Simulation summary

Crystal	Space group	Functional	Cell volume per atom [Å³ per atom]
YNi2B2C	I4/mmm	PBE	10.9